Computed values

HSE06 + spin-orbit coupling run on junction between Al0.5In0.5As and In0.25Al0.1875Ga0.5625As, pseudomorphic on InP(001) finished: electron barrier from the first layer into the second = -0.244 eV, hole barrier from the first layer into the second = -0.268 eV, theoretical first layer's gap = 1.429 eV, theoretical second layer's gap = 0.917 eV
DFT (r2SCAN) run on Sr2Cu3Zn5 (P-4m2) finished: mean Bader charge (Sr) = 1.38 e, mean Bader charge (Cu) = -0.45 e, mean Bader charge (Zn) = -0.28 e
DFT (r2SCAN) run on Ba2NiPdNH (Pmmm) finished: shear modulus = 29 GPa, Young's modulus = 76 GPa
DFT (r2SCAN) run on SrSi2O5 (Cmce) finished: elastic constant (C11) = 416 GPa, elastic constant (C12) = 103 GPa, elastic constant (C13) = 39.0 GPa, elastic constant (C22) = 360 GPa, elastic constant (C23) = 39.7 GPa, elastic constant (C33) = 195 GPa